First-principles data

At the DFT-r2SCAN level, ordered ScSe0.8S0.2 [I4/m] shows a ρλ figure of merit along the worst transport axis of 35.4 ×10⁻¹⁶ Ω m².
According to DFT-r2SCAN, ZnZr6N4 [Cmcm] has a ρλ figure of merit along the worst transport axis of 44.4 ×10⁻¹⁶ Ω m².
At the DFT-r2SCAN level, Sr2Ir3PdSn4 [P-4m2] shows a ρλ figure of merit along the worst transport axis of 44.3 ×10⁻¹⁶ Ω m².
According to r²SCAN+rVV10, Sr8P5Te [I-4] has a ρλ figure of merit along the worst transport axis of 52.7 ×10⁻¹⁶ Ω m².
At the DFT-r2SCAN level, HfTi2Ni3PdAs4 [Pm] shows a ρλ figure of merit along the worst transport axis of 130 ×10⁻¹⁶ Ω m².
At the DFT-r2SCAN level, VWMo2 [P4/mmm] shows a ρλ figure of merit along the worst transport axis of 8.88 ×10⁻¹⁶ Ω m².
According to r²SCAN+rVV10, Ba2AgHfSe5 [Cmc2_1] has a ρλ figure of merit along the worst transport axis of 427 ×10⁻¹⁶ Ω m².
According to r²SCAN+rVV10, BaCuGa [P-1] has a ρλ figure of merit along the worst transport axis of 48.2 ×10⁻¹⁶ Ω m² and a charge-current spin polarization P_j of -9 %.
At the DFT-r2SCAN level, Y3CuZn [Cmcm] shows a ρλ figure of merit along the worst transport axis of 57.5 ×10⁻¹⁶ Ω m².
According to DFT-r2SCAN, MgCu9Sb2 [R-3m] has a ρλ figure of merit along the worst transport axis of 23.0 ×10⁻¹⁶ Ω m².
At the DFT-r2SCAN level, CuAuO2 [R-3m] shows a ρλ figure of merit along the worst transport axis of 134 ×10⁻¹⁶ Ω m².
According to DFT-r2SCAN, EuAu2 [Imma] has a ρλ figure of merit along the worst transport axis of 26.8 ×10⁻¹⁶ Ω m² and a charge-current spin polarization P_j of -23 %.
At the DFT-r2SCAN level, Ca4Pt2Ag [R-3m] shows a ρλ figure of merit along the worst transport axis of 25.6 ×10⁻¹⁶ Ω m².
At the DFT-r2SCAN level, CaCu4Ga [P-6m2] shows a ρλ figure of merit along the worst transport axis of 13.5 ×10⁻¹⁶ Ω m².
At the DFT-r2SCAN level, VMnPd4 [Pmmm] shows a ρλ figure of merit along the worst transport axis of 27.8 ×10⁻¹⁶ Ω m².
According to DFT-r2SCAN, ZrFe5B2 [Immm] has a ρλ figure of merit along the worst transport axis of 19.4 ×10⁻¹⁶ Ω m² and a charge-current spin polarization P_j of 17 %.